Calculated properties

formula; symmetry; case; method; result; measured
Zn; C2/m; -; optB88-vdW; "N(E) within ~0.2 eV of EF 0.198 states/eV per atom; Fermi-surface average of vF 12.82 10⁵ m/s; polarization-averaged intraband plasma energy 8.707 eV; orientation-averaged ρλ product 9.818 10⁻¹⁶ Ω m²"; Zn (P63/mmc): plasma energy = 10 eV
iron monoboride; P6̄m2; +0.75% uniaxial strain along [1-100]; HSE12s; "N(E) within ~0.2 eV of EF 0.279 states/eV per atom; Fermi-surface average of vF 5.555 10⁵ m/s; strain energy 0.656 meV/atom; uniaxial stress (+ tensile, − compressive) 3.579 GPa"; -
MnCoPtAl; F4̄3m; -; DFT (LDA); "N(E) within ~0.2 eV of EF 0.372 states/eV per atom; Fermi-surface average of vF 4.964 10⁵ m/s; spin polarization ratio near the Fermi energy 18.79 %; highest spin magnetic moment among all atomic sites 3.212 μB; magnetocrystalline anisotropy energy (positive for an easy axis) 0.000 meV/atom; K_MCA (> 0 for an easy axis) 0.000 MJ/m³"; -
Hf4TaN4; I4/m; -; r2SCAN+SOC; N(E) within ~0.2 eV of EF 0.264 states/eV per atom; -